DFT results

1. Pt3GeS4 [Pmm2]: r2SCAN+rVV10 unit cell volume 150.8 Å³, number of atoms in the cell 8
2. Li2(OH)Cl [P4mm]: vdW-DF-cx unit cell volume 57.55 Å³, number of formula units Z 1
3. Cs2CuCdBr5 [Cmc21]: r2SCAN+rVV10 unit cell volume 1242 Å³, number of formula units Z 4
4. WC-type ZrSe [P-6m2]: DFT-r2SCAN unit cell volume 40.24 Å³, number of atoms in the cell 2, volume per atom 20.12 Å³